{"compound": "non-crystalline Al19Si12.8Hf4.7O63.5", "method": "r2SCAN+rVV10", "remark": "a learned potential made the glass", "Cahill–Pohl κ_min at 300 K [W/m-K]": 1.1, "high-temperature limit of the Cahill-Pohl minimum thermal conductivity [W/m-K]": 1.3, "speed of sound (longitudinal) [km/s]": 6.09, "shear-wave velocity VS [km/s]": 3.39}